First-principles data

PBEsol gives rock-salt ZrC (Fm-3m) (at 8 GPa) a second-order elastic constant C44 of 159.6 GPa, a VRH Poisson's ratio of 0.222, a longitudinal sound velocity v_l (polycrystalline) of 8.589 km s⁻¹, a transverse elastic wave velocity in the polycrystal of 5.136 km s⁻¹ and a Θ_D (elastic) of 732.1 K. Measurements on ZrC (Fm-3m) at ambient pressure find a C44 of 159.3 GPa (single crystal, 298 K, carbon-deficient, ZrC0.89 to ZrC0.94) and a longitudinal speed of sound of 8.24 km/s (298 K). Measurements on ZrC (NaCl type, Fm-3m) at ambient pressure find a Debye temperature of 690 K (from elastic constants). Measurements on ZrC (face-centred cubic, Fm-3m) at ambient pressure find a Poisson's ratio of 0.2.
PBE predicts that Ba2NF (P-3m1) (+1.5% biaxial strain in the (0001) plane) has a static relative permittivity of 26.3.
r²SCAN predicts that B3Al2As5 (C2) has an average electron effective mass of 0.35 m_0.
r²SCAN gives Li2CdZnP2 (R3m) a ΔE_f of -0.60 eV per atom.
MACE-MPA-0 (machine-learned potential) gives Al5RuTa2 (P4/mmm, No. 123) an atomic volume of 15.6 A^3/atom.
PBEsol predicts that In4P3Sb (I-42m) (remark: doubtful: the gap is so narrow that the bands may be inverted) has a reciprocal of the direction-averaged inverse hole effective mass of 0.054 m_0.
r²SCAN predicts that TcK6As4 (P63mc, No. 186) has a maximum local magnetic moment of 0.63 μB, a magnetisation μ_0M of 0.03 T, a modulus of the electron spin polarization P(E_F) of 100 % and an energy advantage of parallel spin alignment over the best alternative arrangement of 11 meV per magnetic atom.
r²SCAN gives NbK2SbO6 (Fm-3m, No. 225) an atomic volume of 12.6 A^3/atom.
MACE-MPA-0+D3(BJ) (machine-learned potential) gives a nanosheet of Ge2CO2 (I-4m2, No. 119) (3 ML) a cleavage energy of 0.79 J m⁻².
PBEsol predicts that D022 vanadium trialuminide has an atomic volume of 14.4 A^3/atom.
r2SCAN+rVV10 predicts that HgBiS2Cl (Pnma, No. 62) has a ΔE_f of -0.57 eV per atom.
r²SCAN gives TbMgNi2 (Fm-3m) a density of 7.52 g/cc and a density of states at the Fermi level of 0.694 per eV per atom.